We ran HSE06+SOC on monoclinic ScTaS4 (P2/m, no. 10) and found that its undoped Seebeck coefficient at 600 K is -138 uV/K and its undoped Seebeck coefficient at 900 K is -90 uV/K.
We ran r²SCAN+SOC on orthorhombic Ag2Si2O5 (Pbcn, no. 60) and found that its Seebeck coefficient Sa of the undoped material at 900 K is -840 uV/K, its undoped b-axis Seebeck coefficient at 900 K is -669 uV/K and its Sc (undoped, 900 K) is -897 uV/K.
We ran HSE06+SOC on orthorhombic Sr3In2P4 (Pnnm, no. 58) and found that its Seebeck coefficient Sa of the undoped material at 900 K is -110 uV/K and its Sc (undoped, 900 K) is -476 uV/K.
We ran r²SCAN+SOC on Janus SnSeS (P3m1, no. 156) (remark: The undoped crystal's own electrons and holes change the coefficient by 10 μV/K or more up to 10¹⁸ per cm³ at 900 K, and the second set's often at heavier doping and lower temperature too. Those values hang on the gap, and on giving electrons and holes the same relaxation time. r2SCAN usually makes a gap too narrow. HSE06 gives these bands a gap of 1.48 eV) and found that its Seebeck coefficient Sa of the undoped material at 600 K is -552 uV/K, its Seebeck coefficient Sa of the undoped material at 900 K is -439 uV/K, its Sc (undoped, 600 K) is -672 uV/K and its Sc (undoped, 900 K) is -339 uV/K.
When trigonal ordered In0.25Ga0.75N (P3m1, no. 156) is calculated with r²SCAN+SOC (remark: The undoped crystal's own electrons and holes change the coefficient by 10 μV/K or more up to 10¹⁸ per cm³ at 900 K, and the second set's often at heavier doping and lower temperature too. Those values hang on the gap, and on giving electrons and holes the same relaxation time. r2SCAN usually makes a gap too narrow. HSE06 gives these bands a gap of 1.85 eV), the undoped Seebeck coefficient at 600 K is -716 uV/K and the undoped Seebeck coefficient at 900 K is -471 uV/K.
When tetragonal SiTe2 (I-42d, no. 122) is calculated with HSE06+SOC, the Seebeck coefficient Sa of the undoped material at 900 K is -74 uV/K and the Sc (undoped, 900 K) is -177 uV/K.
When rhombohedral TlTmSe2 (R-3m, no. 166) is calculated with r²SCAN+SOC, the Seebeck coefficient Sa of the undoped material at 900 K is 216 uV/K and the Sc (undoped, 900 K) is 440 uV/K.
We ran r²SCAN+SOC on orthorhombic ScPtP (Pnma, no. 62) (remark: The undoped crystal's own electrons and holes change the coefficient by 10 μV/K or more up to 10²⁰ per cm³ at 300 K, up to 10²¹ at 600 K and up to 10²¹ at 900 K, and the second set's often at heavier doping and lower temperature too. Those values, of which some even have their sign reversed, hang on the overlap, and on giving electrons and holes the same relaxation time. r2SCAN can close a real gap. HSE06 gives these bands no gap) and found that its Seebeck coefficient Sa of the undoped material at 300 K is -15 uV/K, its Seebeck coefficient Sa of the undoped material at 600 K is -28 uV/K, its Seebeck coefficient Sa of the undoped material at 900 K is -29 uV/K, its undoped b-axis Seebeck coefficient at 300 K is -2 uV/K, its undoped b-axis Seebeck coefficient at 600 K is -8 uV/K and its undoped b-axis Seebeck coefficient at 900 K is -14 uV/K.
We ran r²SCAN+SOC on trigonal Sn2As2Te5 (P-3m1, no. 164) (remark: The undoped crystal's own electrons and holes change the coefficient by 10 μV/K or more up to 10¹⁹ per cm³ at 300 K, up to 10²⁰ at 600 K and up to 10²⁰ at 900 K, and the second set's often at heavier doping and lower temperature too. Those values hang on the gap, and on giving electrons and holes the same relaxation time. r2SCAN usually makes a gap too narrow) and found that its undoped Seebeck coefficient at 300 K is 134 uV/K and its undoped Seebeck coefficient at 600 K is 87 uV/K.
We ran r²SCAN+SOC on hexagonal CaAuSb (P63/mmc, no. 194) (remark: The undoped crystal's own electrons and holes change the coefficient by 10 μV/K or more up to 10²⁰ per cm³ at 300 K, up to 10²⁰ at 600 K and up to 10²⁰ at 900 K, and the second set's often at heavier doping and lower temperature too. Those values, of which some even have their sign reversed, hang on the overlap, and on giving electrons and holes the same relaxation time. r2SCAN can close a real gap) and found that its undoped Seebeck coefficient at 300 K is 28 uV/K, its undoped Seebeck coefficient at 600 K is 5 uV/K and its undoped Seebeck coefficient at 900 K is -13 uV/K.
We ran r²SCAN+SOC on rhombohedral Bi2Te3 (R3m, no. 160) (remark: The undoped crystal's own electrons and holes change the coefficient by 10 μV/K or more up to 10¹⁸ per cm³ at 300 K, up to 10²⁰ at 600 K and up to 10²⁰ at 900 K, and the second set's often at heavier doping and lower temperature too. Those values, of which some even have their sign reversed, hang on the gap, and on giving electrons and holes the same relaxation time. r2SCAN usually makes a gap too narrow. HSE06 gives these bands a gap of 0.25 eV) and found that its Seebeck coefficient Sa of the undoped material at 300 K is -192 uV/K, its Seebeck coefficient Sa of the undoped material at 600 K is -118 uV/K, its Seebeck coefficient Sa of the undoped material at 900 K is -85 uV/K, its Sc (undoped, 300 K) is 338 uV/K, its Sc (undoped, 600 K) is 307 uV/K and its Sc (undoped, 900 K) is 227 uV/K.
We ran r²SCAN+SOC on PtS-type PtO (remark: The undoped crystal's own electrons and holes change the coefficient by 10 μV/K or more up to 10²⁰ per cm³ at 300 K, up to 10²¹ at 600 K and up to 10²¹ at 900 K, and the second set's often at heavier doping and lower temperature too. Those values hang on the overlap, and on giving electrons and holes the same relaxation time. r2SCAN can close a real gap) and found that its Seebeck coefficient Sa of the undoped material at 300 K is 46 uV/K, its Seebeck coefficient Sa of the undoped material at 600 K is 96 uV/K, its Seebeck coefficient Sa of the undoped material at 900 K is 109 uV/K, its Sc (undoped, 300 K) is -69 uV/K, its Sc (undoped, 600 K) is -123 uV/K and its Sc (undoped, 900 K) is -162 uV/K.